Computed values

compound & symmetry & functional & remark & result \\
\hline
SnTaO3 & C2 & HSE06 + spin-orbit coupling & - & undoped Seebeck coefficient (third, 300 K) 71 μV/K; undoped Seebeck coefficient (third, 600 K) 45 μV/K; undoped Seebeck coefficient (third, 900 K) 41 μV/K \\
Ca3W2N6 & I4/mmm & r²SCAN + spin-orbit coupling & The undoped crystal's own electrons and holes change the coefficient by 10 μV/K or more up to 10²¹ per cm³ at 300 K, up to 10²¹ at 600 K and up to 10²¹ at 900 K, and the second set's often at heavier doping and lower temperature too. Those values hang on the overlap, and on giving electrons and holes the same relaxation time. r2SCAN can close a real gap. HSE06 gives these bands no gap & undoped Seebeck coefficient (300 K) 3 μV/K; undoped Seebeck coefficient (600 K) 5 μV/K; undoped Seebeck coefficient (900 K) 5 μV/K \\
ordered AgGe$_{0.5}$Si$_{0.5}$Te$_2$ & Fmm2 & r²SCAN + spin-orbit coupling & The undoped crystal's own electrons and holes change the coefficient by 10 μV/K or more up to 10¹⁸ per cm³ at 300 K, up to 10¹⁹ at 600 K and up to 10²⁰ at 900 K, and the second set's often at heavier doping and lower temperature too. Those values, of which some even have their sign reversed, hang on the gap, and on giving electrons and holes the same relaxation time. r2SCAN usually makes a gap too narrow. HSE06 gives these bands a gap of 0.41 eV & undoped Seebeck coefficient (c, 300 K) -19 μV/K; undoped Seebeck coefficient (c, 600 K) -12 μV/K; undoped Seebeck coefficient (c, 900 K) -17 μV/K \\
ordered Ge$_{0.3125}$Si$_{0.6875}$ & P1 & r²SCAN + spin-orbit coupling & The undoped crystal's own electrons and holes change the coefficient by 10 μV/K or more up to 10¹⁹ per cm³ at 900 K, and the second set's often at heavier doping and lower temperature too. Those values hang on the gap, and on giving electrons and holes the same relaxation time. r2SCAN usually makes a gap too narrow. HSE06 gives these bands a gap of 1.03 eV & undoped Seebeck coefficient (best conducting, 600 K) -63 μV/K; undoped Seebeck coefficient (best conducting, 900 K) -17 μV/K; undoped Seebeck coefficient (second, 600 K) -99 μV/K; undoped Seebeck coefficient (second, 900 K) -43 μV/K; undoped Seebeck coefficient (third, 600 K) -35 μV/K; undoped Seebeck coefficient (third, 900 K) 45 μV/K \\
Ag$_2$BaGeS$_3$Se & P1 & HSE06 + spin-orbit coupling & - & undoped Seebeck coefficient (best conducting, 900 K) -134 μV/K; undoped Seebeck coefficient (second, 900 K) -52 μV/K; undoped Seebeck coefficient (third, 900 K) -280 μV/K \\
ordered Cd$_{0.75}$Zn$_{0.25}$O & Cmmm & r²SCAN + spin-orbit coupling & The undoped crystal's own electrons and holes change the coefficient by 10 μV/K or more up to 10¹⁹ per cm³ at 300 K, up to 10²⁰ at 600 K and up to 10²⁰ at 900 K, and the second set's often at heavier doping and lower temperature too. Those values, of which some even have their sign reversed, hang on the gap, and on giving electrons and holes the same relaxation time. r2SCAN usually makes a gap too narrow. HSE06 gives these bands a gap of 0.92 eV & undoped Seebeck coefficient (300 K) -100 μV/K; undoped Seebeck coefficient (600 K) -49 μV/K; undoped Seebeck coefficient (900 K) -34 μV/K \\
GeSc$_2$Te$_4$ & C2/m & r²SCAN + spin-orbit coupling & The undoped crystal's own electrons and holes change the coefficient by 10 μV/K or more up to 10¹⁹ per cm³ at 600 K and up to 10²⁰ at 900 K, and the second set's often at heavier doping and lower temperature too. Those values, of which some even have their sign reversed, hang on the gap, and on giving electrons and holes the same relaxation time. r2SCAN usually makes a gap too narrow. HSE06 gives these bands a gap of 0.66 eV & undoped Seebeck coefficient (best conducting, 600 K) 32 μV/K; undoped Seebeck coefficient (best conducting, 900 K) 42 μV/K; undoped Seebeck coefficient (second, 300 K) -304 μV/K; undoped Seebeck coefficient (second, 600 K) -107 μV/K; undoped Seebeck coefficient (second, 900 K) -41 μV/K \\
AsGe$_2$S$_2$ & C2/m & r²SCAN + spin-orbit coupling & The undoped crystal's own electrons and holes change the coefficient by 10 μV/K or more up to 10²¹ per cm³ at 300 K, up to 10²¹ at 600 K and up to 10²¹ at 900 K, and the second set's often at heavier doping and lower temperature too. Those values hang on the overlap, and on giving electrons and holes the same relaxation time. r2SCAN can close a real gap. HSE06 gives these bands no gap & undoped Seebeck coefficient (best conducting, 300 K) 7 μV/K; undoped Seebeck coefficient (best conducting, 600 K) 13 μV/K; undoped Seebeck coefficient (best conducting, 900 K) 18 μV/K; undoped Seebeck coefficient (second, 300 K) 4 μV/K; undoped Seebeck coefficient (second, 600 K) 7 μV/K; undoped Seebeck coefficient (second, 900 K) 10 μV/K \\
CdIn2SnAs4 & I-42m & HSE06 + spin-orbit coupling & - & undoped Seebeck coefficient (a, 300 K) -432 μV/K; undoped Seebeck coefficient (a, 600 K) -210 μV/K; undoped Seebeck coefficient (a, 900 K) -142 μV/K; undoped Seebeck coefficient (c, 300 K) -423 μV/K; undoped Seebeck coefficient (c, 600 K) -210 μV/K; undoped Seebeck coefficient (c, 900 K) -141 μV/K \\
AgInTe2 & I-42d & HSE06 + spin-orbit coupling & - & undoped Seebeck coefficient (600 K) -444 μV/K; undoped Seebeck coefficient (900 K) -287 μV/K \\
SrSc2S4 & Pnma & r²SCAN + spin-orbit coupling & - & undoped Seebeck coefficient (900 K) -209 μV/K \\
CsGa$_3$ & I$\bar{4}$m2 & HSE06 + spin-orbit coupling & - & undoped Seebeck coefficient (a, 300 K) 208 μV/K; undoped Seebeck coefficient (a, 600 K) 138 μV/K; undoped Seebeck coefficient (a, 900 K) 90 μV/K; undoped Seebeck coefficient (c, 300 K) -257 μV/K; undoped Seebeck coefficient (c, 600 K) -173 μV/K; undoped Seebeck coefficient (c, 900 K) -168 μV/K \\